Simulation summary

## zinc germanate (Zn2GeO4) (Cmmm, #65)
DFT (PBEsol) results
formation energy: -1.56 eV/atom